Calculated properties

formula	space group	method	result
HfZr2IrAu2In3	Amm2	r2SCAN meta-GGA	free-carrier plasma energy without interband screening 2.48 eV; smallest eigenvalue of the unscreened plasma frequency tensor 1.54 eV; lowest plasmon frequency 13.54 eV; αs (opaque sample) 47 %; visible light transmittance of a 10 nm film 22 %; width of the photon-energy range with hyperbolic dispersion 0.00 eV
Gd2AgHg	Fm-3m	r2SCAN meta-GGA	free-carrier plasma energy without interband screening 3.15 eV; lowest plasmon frequency 11.37 eV; αs (opaque sample) 45 %; visible light transmittance of a 10 nm film 32 %; average interband contribution to Im(ε) in the 800–2500 nm range 31
SrNi2Rh	R-3m	r2SCAN meta-GGA	free-carrier plasma energy without interband screening 3.18 eV; smallest eigenvalue of the unscreened plasma frequency tensor 1.50 eV; lowest plasmon frequency 7.37 eV; quasi-static Q_LSPR (−ε1/ε2) at 633 nm 0.44; αs (opaque sample) 42 %
MgRuPtGa	F-43m	r2SCAN meta-GGA	free-carrier plasma energy without interband screening 5.95 eV; lowest plasmon frequency 18.97 eV; αs (opaque sample) 43 %; visible light transmittance of a 10 nm film 30 %; average interband contribution to Im(ε) in the 800–2500 nm range 14
CaZr4S8	C2/m	r2SCAN meta-GGA	free-carrier plasma energy without interband screening 2.77 eV; smallest eigenvalue of the unscreened plasma frequency tensor 0.23 eV; lowest plasmon frequency 1.33 eV; width of the transparency window above the plasmon 0.93 eV; αs (opaque sample) 68 %; visible light transmittance of a 10 nm film 75 %
Pt5B2	C2/c	r2SCAN meta-GGA	free-carrier plasma energy without interband screening 3.64 eV; smallest eigenvalue of the unscreened plasma frequency tensor 3.30 eV; lowest plasmon frequency 22.80 eV; quasi-static Q_LSPR (−ε1/ε2) at 633 nm 0.24; αs (opaque sample) 39 %; visible light transmittance of a 10 nm film 26 %
BaPt3In4	R-3m	r2SCAN meta-GGA	free-carrier plasma energy without interband screening 4.44 eV; smallest eigenvalue of the unscreened plasma frequency tensor 2.80 eV; lowest plasmon frequency 10.44 eV; quasi-static Q_LSPR (−ε1/ε2) at 633 nm 0.71; αs (opaque sample) 35 %; visible light transmittance of a 10 nm film 33 %
Ti2CoP	P2_1/m	r2SCAN meta-GGA	free-carrier plasma energy without interband screening 3.38 eV; smallest eigenvalue of the unscreened plasma frequency tensor 2.72 eV; lowest plasmon frequency 19.09 eV; αs (opaque sample) 44 %; visible light transmittance of a 10 nm film 22 %; width of the photon-energy range with hyperbolic dispersion 0.00 eV
Sc2NiAl8	P4/mmm	r2SCAN meta-GGA	free-carrier plasma energy without interband screening 4.86 eV; smallest eigenvalue of the unscreened plasma frequency tensor 3.04 eV; lowest plasmon frequency 15.96 eV; αs (opaque sample) 42 %; visible light transmittance of a 10 nm film 15 %; width of the photon-energy range with hyperbolic dispersion 0.00 eV
Ca2RhPd3As4	P-4m2	r2SCAN meta-GGA	free-carrier plasma energy without interband screening 3.85 eV; smallest eigenvalue of the unscreened plasma frequency tensor 3.07 eV; lowest plasmon frequency 14.89 eV; quasi-static Q_LSPR (−ε1/ε2) at 633 nm 0.71; αs (opaque sample) 40 %; visible light transmittance of a 10 nm film 44 %
Ca3Ag2Au9	Immm	r2SCAN meta-GGA	free-carrier plasma energy without interband screening 4.30 eV; smallest eigenvalue of the unscreened plasma frequency tensor 3.69 eV; lowest plasmon frequency 7.80 eV; quasi-static Q_LSPR (−ε1/ε2) at 633 nm 0.92; αs (opaque sample) 33 %; visible light transmittance of a 10 nm film 40 %
ScHfCoRh	F-43m	r2SCAN meta-GGA	free-carrier plasma energy without interband screening 4.35 eV; lowest plasmon frequency 13.26 eV; αs (opaque sample) 49 %; visible light transmittance of a 10 nm film 28 %; average interband contribution to Im(ε) in the 800–2500 nm range 21
MgNi3B2	P6_422	r2SCAN meta-GGA	free-carrier plasma energy without interband screening 1.87 eV; smallest eigenvalue of the unscreened plasma frequency tensor 1.65 eV; lowest plasmon frequency 20.32 eV; quasi-static Q_LSPR (−ε1/ε2) at 633 nm 0.27; αs (opaque sample) 44 %; visible light transmittance of a 10 nm film 30 %
SrCaCuTe3	Cmcm	r²SCAN+rVV10	free-carrier plasma energy without interband screening 2.00 eV; smallest eigenvalue of the unscreened plasma frequency tensor 1.24 eV; lowest plasmon frequency 14.17 eV; αs (opaque sample) 73 %; visible light transmittance of a 10 nm film 89 %; width of the photon-energy range with hyperbolic dispersion 0.00 eV
Pd7ZnSb2Te2	I4/mmm	r2SCAN meta-GGA	free-carrier plasma energy without interband screening 4.84 eV; smallest eigenvalue of the unscreened plasma frequency tensor 2.61 eV; lowest plasmon frequency 14.36 eV; quasi-static Q_LSPR (−ε1/ε2) at 633 nm 0.76; αs (opaque sample) 31 %; visible light transmittance of a 10 nm film 29 %
Rh2PtZn	I-4m2	r2SCAN meta-GGA	free-carrier plasma energy without interband screening 3.50 eV; smallest eigenvalue of the unscreened plasma frequency tensor 2.84 eV; lowest plasmon frequency 23.18 eV; quasi-static Q_LSPR (−ε1/ε2) at 633 nm 0.12; αs (opaque sample) 32 %; visible light transmittance of a 10 nm film 13 %
Sr2AlIrO6	Fm-3m	r2SCAN meta-GGA	free-carrier plasma energy without interband screening 2.14 eV; lowest plasmon frequency 1.49 eV; width of the transparency window above the plasmon 0.75 eV; αs (opaque sample) 66 %; visible light transmittance of a 10 nm film 86 %; average interband contribution to Im(ε) in the 800–2500 nm range 7.0
Au3Zn4	R-3m	r2SCAN meta-GGA	free-carrier plasma energy without interband screening 7.07 eV; smallest eigenvalue of the unscreened plasma frequency tensor 5.96 eV; quasi-static Q_LSPR (−ε1/ε2) at 633 nm 1.8; αs (opaque sample) 22 %; visible light transmittance of a 10 nm film 33 %; width of the photon-energy range with hyperbolic dispersion 0.00 eV
TmPtGa	Pnma	r2SCAN meta-GGA	free-carrier plasma energy without interband screening 4.40 eV; smallest eigenvalue of the unscreened plasma frequency tensor 3.56 eV; lowest plasmon frequency 14.76 eV; quasi-static Q_LSPR (−ε1/ε2) at 633 nm 0.12; αs (opaque sample) 41 %; visible light transmittance of a 10 nm film 37 %
BaYbZn2Sn2	P-3m1	r2SCAN meta-GGA	free-carrier plasma energy without interband screening 2.88 eV; smallest eigenvalue of the unscreened plasma frequency tensor 1.80 eV; lowest plasmon frequency 11.32 eV; αs (opaque sample) 51 %; visible light transmittance of a 10 nm film 21 %; width of the photon-energy range with hyperbolic dispersion 0.00 eV
Fe6Ga2C	P4/mmm	r2SCAN meta-GGA	free-carrier plasma energy without interband screening 2.72 eV; smallest eigenvalue of the unscreened plasma frequency tensor 1.79 eV; lowest plasmon frequency 17.90 eV; αs (opaque sample) 46 %; visible light transmittance of a 10 nm film 25 %; width of the photon-energy range with hyperbolic dispersion 0.00 eV
BaSrAuGe3	Fmmm	r2SCAN meta-GGA	free-carrier plasma energy without interband screening 1.88 eV; smallest eigenvalue of the unscreened plasma frequency tensor 1.30 eV; lowest plasmon frequency 11.89 eV; αs (opaque sample) 56 %; visible light transmittance of a 10 nm film 30 %; width of the photon-energy range with hyperbolic dispersion 0.00 eV
MnP-type MoAs	-	r2SCAN meta-GGA	free-carrier plasma energy without interband screening 3.07 eV; smallest eigenvalue of the unscreened plasma frequency tensor 2.44 eV; lowest plasmon frequency 22.40 eV; αs (opaque sample) 46 %; visible light transmittance of a 10 nm film 27 %; width of the photon-energy range with hyperbolic dispersion 0.00 eV
Nb4RhPt3	P4/mmm	r2SCAN meta-GGA	free-carrier plasma energy without interband screening 6.25 eV; smallest eigenvalue of the unscreened plasma frequency tensor 5.18 eV; lowest plasmon frequency 13.30 eV; quasi-static Q_LSPR (−ε1/ε2) at 633 nm 0.21; αs (opaque sample) 35 %; visible light transmittance of a 10 nm film 14 %
Ta4W3Cr	P4/mmm	r2SCAN meta-GGA	free-carrier plasma energy without interband screening 6.72 eV; smallest eigenvalue of the unscreened plasma frequency tensor 5.79 eV; lowest plasmon frequency 23.81 eV; quasi-static Q_LSPR (−ε1/ε2) at 633 nm 0.05; αs (opaque sample) 37 %; visible light transmittance of a 10 nm film 26 %
Zr3CBiN	P-3m1	r2SCAN meta-GGA	free-carrier plasma energy without interband screening 4.81 eV; smallest eigenvalue of the unscreened plasma frequency tensor 3.42 eV; lowest plasmon frequency 16.08 eV; quasi-static Q_LSPR (−ε1/ε2) at 633 nm 0.55; αs (opaque sample) 35 %; visible light transmittance of a 10 nm film 30 %
SrTiNbIr2	I-4m2	r2SCAN meta-GGA	free-carrier plasma energy without interband screening 2.91 eV; smallest eigenvalue of the unscreened plasma frequency tensor 2.86 eV; lowest plasmon frequency 13.28 eV; αs (opaque sample) 51 %; visible light transmittance of a 10 nm film 30 %; width of the photon-energy range with hyperbolic dispersion 0.00 eV
TbIrGe2	Immm	r2SCAN meta-GGA	free-carrier plasma energy without interband screening 3.26 eV; smallest eigenvalue of the unscreened plasma frequency tensor 2.28 eV; lowest plasmon frequency 17.62 eV; αs (opaque sample) 51 %; visible light transmittance of a 10 nm film 30 %; width of the photon-energy range with hyperbolic dispersion 0.00 eV
Rh4Sn5	Fmmm	r2SCAN meta-GGA	free-carrier plasma energy without interband screening 3.28 eV; smallest eigenvalue of the unscreened plasma frequency tensor 2.62 eV; lowest plasmon frequency 15.43 eV; quasi-static Q_LSPR (−ε1/ε2) at 633 nm 0.07; αs (opaque sample) 42 %; visible light transmittance of a 10 nm film 24 %
Ba2Au2Zn3	C2/m	r2SCAN meta-GGA	free-carrier plasma energy without interband screening 3.76 eV; smallest eigenvalue of the unscreened plasma frequency tensor 3.00 eV; lowest plasmon frequency 8.36 eV; quasi-static Q_LSPR (−ε1/ε2) at 633 nm 0.45; αs (opaque sample) 38 %; visible light transmittance of a 10 nm film 29 %
FeRh4Ge2	R-3m	r2SCAN meta-GGA	free-carrier plasma energy without interband screening 4.00 eV; smallest eigenvalue of the unscreened plasma frequency tensor 3.79 eV; lowest plasmon frequency 20.18 eV; αs (opaque sample) 45 %; visible light transmittance of a 10 nm film 19 %; width of the photon-energy range with hyperbolic dispersion 0.00 eV
V2CoGa	P4/mmm	r2SCAN meta-GGA	free-carrier plasma energy without interband screening 3.96 eV; smallest eigenvalue of the unscreened plasma frequency tensor 3.86 eV; lowest plasmon frequency 17.67 eV; αs (opaque sample) 40 %; visible light transmittance of a 10 nm film 19 %; width of the photon-energy range with hyperbolic dispersion 0.00 eV